DFT results

At the DFT (PBEsol) level, Al1 As1 In2 P2 [No. 119] shows a volume of 24.4 Å³ per atom.